DFT results

SrLa3SbSe4 (P-1) was studied in r2SCAN, where its volume per atom equals 35 Å³/atom.